formula & symmetry & theory & E above hull [meV atom⁻¹] & crystal binding energy relative to isolated atoms [eV/atom] & mass density [g/cm^3] \\
\hline
rhombohedral BaMg$_{2}$(AsO$_{4}$)$_{2}$ & R-3, No. 148 & r2SCAN meta-GGA & 0.0 & 4.96 & 4.55 \\